Simulation summary

As2 Ru3 Ti2 (R3m, #160) / r2SCAN + SOC (remark: The undoped crystal's own electrons and holes change the coefficient by 10 μV/K or more up to 10¹⁸ per cm³ at 600 K and up to 10¹⁹ at 900 K, and the second set's often at heavier doping and lower temperature too. Those values hang on the gap, and on giving electrons and holes the same relaxation time. r2SCAN usually makes a gap too narrow. HSE06 gives these bands a gap of 0.86 eV) / carrier concentration n = p in the undoped material at 300 K 9.4e+14 cm^-3 / carrier concentration n = p in the undoped material at 600 K 6.8e+17 cm^-3 / carrier concentration n = p in the undoped material at 900 K 9.6e+18 cm^-3
CaGaGe (P63/mmc) / r2SCAN + SOC (remark: The undoped crystal's own electrons and holes change the coefficient by 10 μV/K or more up to 10²¹ per cm³ at 300 K, up to 10²¹ at 600 K and up to 10²¹ at 900 K, and the second set's often at heavier doping and lower temperature too. Those values, of which some even have their sign reversed, hang on the overlap, and on giving electrons and holes the same relaxation time. r2SCAN can close a real gap. HSE06 gives these bands no gap) / carrier concentration n = p in the undoped material at 300 K 9.7e+20 cm^-3 / carrier concentration n = p in the undoped material at 600 K 1e+21 cm^-3 / carrier concentration n = p in the undoped material at 900 K 1.1e+21 cm^-3
ordered Cd0.5Zn0.5Se0.5S0.5 (P3m1, #156) / r2SCAN + SOC / carrier concentration n = p in the undoped material at 900 K 1.1e+15 cm^-3
Sn3 Sr1 Te4 (P4/mmm, #123) / r2SCAN + SOC (remark: The undoped crystal's own electrons and holes change the coefficient by 10 μV/K or more up to 10¹⁸ per cm³ at 600 K and up to 10¹⁹ at 900 K, and the second set's often at heavier doping and lower temperature too. Those values hang on the gap, and on giving electrons and holes the same relaxation time. r2SCAN usually makes a gap too narrow. HSE06 gives these bands a gap of 0.29 eV) / carrier concentration n = p in the undoped material at 300 K 4.9e+16 cm^-3 / carrier concentration n = p in the undoped material at 600 K 1.2e+18 cm^-3 / carrier concentration n = p in the undoped material at 900 K 7.2e+18 cm^-3
FeSi-type PtAl / r2SCAN + SOC (remark: The undoped crystal's own electrons and holes change the coefficient by 10 μV/K or more up to 10²¹ per cm³ at 300 K, up to 10²¹ at 600 K and up to 10²¹ at 900 K, and the second set's often at heavier doping and lower temperature too. Those values hang on the overlap, and on giving electrons and holes the same relaxation time. HSE06 gives these bands no gap) / carrier concentration n = p in the undoped material at 300 K 8.4e+20 cm^-3 / carrier concentration n = p in the undoped material at 600 K 9.1e+20 cm^-3 / carrier concentration n = p in the undoped material at 900 K 1e+21 cm^-3
Cd3 P3 Pr1 (P63/mmc, #194) / r2SCAN + SOC (remark: The undoped crystal's own electrons and holes change the coefficient by 10 μV/K or more up to 10¹⁸ per cm³ at 600 K and up to 10¹⁹ at 900 K, and the second set's often at heavier doping and lower temperature too. Those values hang on the gap, and on giving electrons and holes the same relaxation time. r2SCAN usually makes a gap too narrow. In the DFT code and without spin-orbit coupling, HSE06 gives these bands a gap of 0.98 eV) / carrier concentration n = p in the undoped material at 300 K 1.5e+14 cm^-3 / carrier concentration n = p in the undoped material at 600 K 2e+17 cm^-3 / carrier concentration n = p in the undoped material at 900 K 3e+18 cm^-3
Ge1 Sb2 Se4 (R3m, #160) / r2SCAN + SOC (remark: The undoped crystal's own electrons and holes change the coefficient by 10 μV/K or more up to 10¹⁹ per cm³ at 300 K, up to 10²⁰ at 600 K and up to 10²⁰ at 900 K, and the second set's often at heavier doping and lower temperature too. Those values, of which some even have their sign reversed, hang on the gap, and on giving electrons and holes the same relaxation time. r2SCAN usually makes a gap too narrow. HSE06 gives these bands a gap of 0.08 eV) / carrier concentration n = p in the undoped material at 300 K 3e+18 cm^-3 / carrier concentration n = p in the undoped material at 600 K 1.5e+19 cm^-3 / carrier concentration n = p in the undoped material at 900 K 4.2e+19 cm^-3
Ga1 N1 O2 Zn2 (Cmc21, #36) / r2SCAN + SOC / carrier concentration n = p in the undoped material at 900 K 4.2e+15 cm^-3
S4 Sn3 (C2/m, #12) / HSE06 + SOC / carrier concentration n = p in the undoped material at 600 K 1.9e+16 cm^-3 / carrier concentration n = p in the undoped material at 900 K 4.9e+17 cm^-3
monoclinic BaBiO3 (C2/m, #12) / HSE06 + SOC / carrier concentration n = p in the undoped material at 600 K 2.4e+17 cm^-3 / carrier concentration n = p in the undoped material at 900 K 3e+18 cm^-3
Cu2GaAlS4 (I-4) / r2SCAN + SOC / carrier concentration n = p in the undoped material at 900 K 1.6e+15 cm^-3
rutile SnO2 (P42/mnm) / r2SCAN + SOC / carrier concentration n = p in the undoped material at 900 K 6.9e+14 cm^-3
GeSe (R-3m) / r2SCAN + SOC (remark: The undoped crystal's own electrons and holes change the coefficient by 10 μV/K or more up to 10¹⁹ per cm³ at 300 K, up to 10²⁰ at 600 K and up to 10²⁰ at 900 K, and the second set's often at heavier doping and lower temperature too. Those values, of which some even have their sign reversed, hang on the gap, and on giving electrons and holes the same relaxation time. r2SCAN usually makes a gap too narrow. HSE06 gives these bands a gap of 0.19 eV) / carrier concentration n = p in the undoped material at 300 K 8.7e+18 cm^-3 / carrier concentration n = p in the undoped material at 600 K 3.4e+19 cm^-3 / carrier concentration n = p in the undoped material at 900 K 6.9e+19 cm^-3
sylvanite (AgAuTe4) / r2SCAN + SOC (remark: The undoped crystal's own electrons and holes change the coefficient by 10 μV/K or more up to 10²⁰ per cm³ at 300 K, up to 10²⁰ at 600 K and up to 10²⁰ at 900 K, and the second set's often at heavier doping and lower temperature too. Those values, of which some even have their sign reversed, hang on the overlap, and on giving electrons and holes the same relaxation time. r2SCAN can close a real gap. HSE06 gives these bands a gap of 0.05 eV) / carrier concentration n = p in the undoped material at 300 K 2.9e+19 cm^-3 / carrier concentration n = p in the undoped material at 600 K 5.9e+19 cm^-3 / carrier concentration n = p in the undoped material at 900 K 1.2e+20 cm^-3
C2 W1 Y1 (Pnma, #62) / HSE06 + SOC / carrier concentration n = p in the undoped material at 300 K 1.9e+21 cm^-3 / carrier concentration n = p in the undoped material at 600 K 2e+21 cm^-3 / carrier concentration n = p in the undoped material at 900 K 2.2e+21 cm^-3
Ba1 Cu2 P4 (Fddd, #70) / r2SCAN + SOC (remark: The undoped crystal's own electrons and holes change the coefficient by 10 μV/K or more up to 10²¹ per cm³ at 300 K, up to 10²¹ at 600 K and up to 10²¹ at 900 K, and the second set's often at heavier doping and lower temperature too. Those values, of which some even have their sign reversed, hang on the overlap, and on giving electrons and holes the same relaxation time. r2SCAN can close a real gap. HSE06 gives these bands no gap) / carrier concentration n = p in the undoped material at 300 K 3.4e+20 cm^-3 / carrier concentration n = p in the undoped material at 600 K 4e+20 cm^-3 / carrier concentration n = p in the undoped material at 900 K 4.8e+20 cm^-3
LiP (P21/c) / r2SCAN + SOC (remark: The undoped crystal's own electrons and holes change the coefficient by 10 μV/K or more up to 10¹⁸ per cm³ at 900 K, and the second set's often at heavier doping and lower temperature too. Those values hang on the gap, and on giving electrons and holes the same relaxation time. r2SCAN usually makes a gap too narrow. HSE06 gives these bands a gap of 1.49 eV) / carrier concentration n = p in the undoped material at 600 K 1.9e+15 cm^-3 / carrier concentration n = p in the undoped material at 900 K 1.5e+17 cm^-3
Ca3 O1 Si1 (Pm-3m, #221) / r2SCAN + SOC (remark: The undoped crystal's own electrons and holes change the coefficient by 10 μV/K or more up to 10¹⁸ per cm³ at 300 K, up to 10¹⁹ at 600 K and up to 10¹⁹ at 900 K, and the second set's often at heavier doping and lower temperature too. Those values hang on the gap, and on giving electrons and holes the same relaxation time. r2SCAN usually makes a gap too narrow. HSE06 gives these bands a gap of 0.46 eV) / carrier concentration n = p in the undoped material at 300 K 1.2e+17 cm^-3 / carrier concentration n = p in the undoped material at 600 K 2.5e+18 cm^-3 / carrier concentration n = p in the undoped material at 900 K 9.8e+18 cm^-3
Ag2 Ba1 Ge1 S3 Se1 (Cm, #8) / r2SCAN + SOC (remark: The undoped crystal's own electrons and holes change the coefficient by 10 μV/K or more up to 10¹⁸ per cm³ at 900 K, and the second set's often at heavier doping and lower temperature too. Those values hang on the gap, and on giving electrons and holes the same relaxation time. r2SCAN usually makes a gap too narrow. HSE06 gives these bands a gap of 1.44 eV) / carrier concentration n = p in the undoped material at 600 K 4.1e+15 cm^-3 / carrier concentration n = p in the undoped material at 900 K 1.3e+17 cm^-3
arsenopyrite-type RhP2 (P21/c, #14) / HSE06 + SOC / carrier concentration n = p in the undoped material at 600 K 6.8e+16 cm^-3 / carrier concentration n = p in the undoped material at 900 K 1.8e+18 cm^-3
Cs2AgSbCl6 double perovskite (Fm-3m) / r2SCAN + SOC / carrier concentration n = p in the undoped material at 900 K 7.8e+15 cm^-3
BiCuS (P1) / HSE06 + SOC / carrier concentration n = p in the undoped material at 300 K 1.4e+20 cm^-3 / carrier concentration n = p in the undoped material at 600 K 1.8e+20 cm^-3 / carrier concentration n = p in the undoped material at 900 K 2.5e+20 cm^-3
Ba1 Cu1 La1 Se3 (Cmcm, #63) / r2SCAN + SOC / carrier concentration n = p in the undoped material at 900 K 2.1e+16 cm^-3
AgBiO3 (R-3) / HSE06 + SOC / carrier concentration n = p in the undoped material at 300 K 1.6e+19 cm^-3 / carrier concentration n = p in the undoped material at 600 K 4.6e+19 cm^-3 / carrier concentration n = p in the undoped material at 900 K 9e+19 cm^-3